Calculated properties

Compound, Space group, Functional, Smallest interatomic separation [angstrom]
Pd4AuSn, C2/m, r2SCAN, 2.786